Within optB88-vdW, Ag8ScHf (P4/m) is found to have a cell volume V (10 atoms) of 179.4 Å³.
Within r²SCAN, GaPdV2 (P4/mmm) is found to have a cell volume V of 55.09 Å³, a number of atoms in the cell of 4 and a volume per atom of 13.77 Å³.